DFT results

## Ti3Al3CN5 (P3m1)
r²SCAN results
density: 4.674 g/cm³
mean distance to the nearest neighbour: 2.066 Å
lattice constant a: 2.946 Å
lattice constant c: 14.49 Å
mean distance from the Al site to its 6 nearest neighbours: 2.066 Å